We ran HSE06+BSE on YNbO4 in P2/c, no. 13 (uniaxial strain ε = -2.4% along [100]) and found that its binding energy of the lowest Q = 0 exciton is 1.043 eV and its BSE refractive index at 589 nm is 2.231.
We ran r2SCAN on CrMnAs in F-43m and found that its reflectance (λ = 450 nm) is 40 %, its reflectance (λ = 550 nm) is 39 %, its reflectance (λ = 633 nm) is 35 % and its reflectance (λ = 650 nm) is 34 %.
When BaSbP in P21/m, no. 11 is calculated with r²SCAN+rVV10, the Sb quadrupolar coupling constant C_Q (absolute value) is 504 MHz, the highest-frequency Sb NQR line is 151 MHz, the EFG V_zz (P) is 11.3 ×10²¹ V/m² and the asymmetry parameter of the electric field gradient at P is 0.24.
When MnRuPdAl in F-43m is calculated with WC (remark: not the ground state), the magnetization M is 1.00 μB/atom.